DFT results

Calculations on trigonal ScCoTeSe (space group P3m1) with LDA yield a volume of the conventional unit cell of 71.32 Å³ and a number of atoms in the cell of 4.
With MS1, we obtain for ZrTaPt (space group P4/nmm) a volume of the conventional unit cell (6 atoms) of 112.5 Å³.